DFT results

According to r²SCAN, ZrAuIn2 [P4/mmm] has an electric field gradient V_zz at Zr of 1.12 ×10²¹ V/m², an EFG asymmetry parameter η at the Zr site of 0.00, an absolute value of eQV_zz/h at the zirconium nucleus of 4.78 MHz, a max. NQR freq. (Zr) of 1.43 MHz, an electric field gradient V_zz at In of 15.5 ×10²¹ V/m² and an EFG asymmetry parameter η at the In site of 0.01.
According to r²SCAN, Sc2AgSn4 [I4/mmm] has an electric field gradient V_zz at Sc of 1.37 ×10²¹ V/m², an EFG asymmetry parameter η at the Sc site of 0.34, an absolute value of eQV_zz/h at the scandium nucleus of 7.28 MHz, a max. NQR freq. (Sc) of 1.54 MHz, an electric field gradient V_zz at Ag of 2.09 ×10²¹ V/m² and an EFG asymmetry parameter η at the Ag site of 0.00.